formula  space group  method  result
tetragonal MgCu2SiTe4  I-42m, #121  DFT (PBEsol)  unit cell volume 436.1 Å³; number of formula units Z 2
tetragonal Cu4Si  I-42m, #121  hybrid DFT (HSE06)  conventional cell volume 135.8 Å³; number of atoms in the cell 10
tetragonal mercury(II) molybdate  I41/a, #88  DFT (r2SCAN)  unit cell volume (Z = 4) 311.8 Å³
HfZr2Ru4Ge2Si2  Immm  hybrid DFT (HSE06)  cell volume V 346.8 Å³; number of formula units Z 2